Computed values

1. CuLiS (P4₂/mmc, no. 131): DFT-PBE unit cell volume (Z = 2) 87.70 Å³
2. Hf2CoIn (Fm-3m): r2SCAN+rVV10 unit cell volume (Z = 4) 297.6 Å³
3. ZnPt₂Ta (I4/mmm, no. 139): DFT-r2SCAN unit cell volume 122.5 Å³, number of atoms in the cell 8
4. Bi3AsS6 (R3m): DFT (LDA) unit cell volume (hexagonal axes, Z = 3) 688.7 Å³